First-principles data

Calculations on monoclinic Cd2Zr3O8 (space group C2/m) (+0.5% equibiaxial strain in (010)) with HSE06 yield a first-shell O bond distance (max.) of 2.393 Å and an out-of-plane strain normal to (010) of -0.285 %.

With r²SCAN, we obtain for W10O29 (space group P2/m) (remark: doubtful: the result may have an error that comes from the set-up or the analysis) a first-shell O bond distance (max.) of 2.226 Å.

With r²SCAN, we obtain for orthorhombic magnesium orthogermanate (Mg2GeO4) (space group Imma) a first-shell O bond distance (max.) of 2.042 Å.

Calculations on anticotunnite lithium oxide (at 16 GPa) with HSE06 yield a first-shell O bond distance (max.) of 2.011 Å and a volume strain εV of -13.09 %.